formula  space group  method  remark  result
CaLu$_3$  P$\bar{6}$m2  DFT (r2SCAN)  -  unit cell volume 126.6 Å³; number of formula units Z 1
Sc$_9$Sb$_3$N$_8$  P$\bar{3}$m1  DFT (PBEsol)  -  cell volume V (Z = 2) 561.2 Å³
LuCdPO  R$\bar{3}$m  DFT (r2SCAN)  -  volume of the unit cell (hexagonal axes, 24 atoms) 424.1 Å³; volume per atom 17.67 Å³
EuTe  Fm$\bar{3}$m  DFT (PBEsol)  -  volume of the unit cell 258.8 Å³; number of formula units Z 4
Mg$_4$S$_3$Te  Amm2  DFT (LDA)  -  unit cell volume 397.5 Å³; number of formula units Z 2; volume per atom 24.85 Å³
S  P3221  DFT (LDA)  doubtful: it relaxed to a cell whose proportions differ from the given one's by over 8%  cell volume (9 atoms) 191.6 Å³
NaAgN2O4  Fdd2  DFT (PBEsol)  -  cell volume (64 atoms) 894.0 Å³
Mg$_5$Zn$_2$  C2/c  DFT (r2SCAN)  -  unit cell volume 566.7 Å³; number of formula units Z 4; volume per atom 20.24 Å³
La2Ru2GeSi  P4mm  SG4  -  unit cell volume 126.2 Å³; number of formula units Z 1; volume per atom 21.03 Å³
AuAgSn4  Imma  PET-OMat-S (machine-learned potential)  doubtful: it relaxed to a cell whose proportions differ from the given one's by over 8%  unit cell volume 1252 Å³; number of atoms in the cell 48
Si$_3$Ge$_5$  Pmm2  DFT (PBEsol)  -  unit-cell volume 174.4 Å³; number of formula units Z 1
SiHfCN  Cm  PET-MAD-S 1.6 (machine-learned potential)  -  unit cell volume 176.9 Å³; number of atoms in the cell 16